Ni2SSe2 in R-3m by PBEsol+DMFT → γ 7.980 mJ/(mol K²)
intermetallic NbRhZn2 in Pmmn by DFT (r2SCAN) → E_above_hull 102 meV atom⁻¹, cohesive energy 4.02 eV per atom, Fermi-level density of states 0.27 per eV per atom, γ_band 2.56 mJ/(mol K²), D_calc 9.12 g/cm3
HfCrP in P-62m by DFT (r2SCAN) → E_above_hull 59 meV atom⁻¹, cohesive energy 5.31 eV per atom, Fermi-level density of states 0.47 per eV per atom, γ_band 3.33 mJ/(mol K²), D_calc 9.81 g/cm3, ΔHf (incl. SOC) -0.900 eV per atom
intermetallic La4CoNi3 in Pmm2 by DFT (r2SCAN) → E_above_hull 53 meV atom⁻¹, cohesive energy 4.46 eV per atom, Fermi-level density of states 0.75 per eV per atom, γ_band 14.24 mJ/(mol K²), D_calc 7.24 g/cm3
silver magnesium oxide (AgMgO2) in Cmmm by DFT (r2SCAN) → E_above_hull 75 meV atom⁻¹, cohesive energy 4.06 eV per atom, Fermi-level density of states 0.12 per eV per atom, γ_band 1.12 mJ/(mol K²), D_calc 5.77 g/cm3
intermetallic La2CuZn4Al3 in P-4m2 by DFT (r2SCAN) → E_above_hull 56 meV atom⁻¹, cohesive energy 3.25 eV per atom, Fermi-level density of states 0.46 per eV per atom, γ_band 10.7 mJ/(mol K²), D_calc 5.80 g/cm3
intermetallic CrMn2Ir5 in Pbam by DFT (r2SCAN) → E_above_hull 78 meV atom⁻¹, cohesive energy 5.98 eV per atom, Fermi-level density of states 0.80 per eV per atom, γ_band 15.04 mJ/(mol K²), D_calc 16.98 g/cm3, ΔHf (incl. SOC) -0.290 eV per atom
intermetallic Rh3Co in Pm-3m, uniaxial strain ε = +0.75% along [110] by PBEsol+DMFT → γ 26.272 mJ/(mol K²)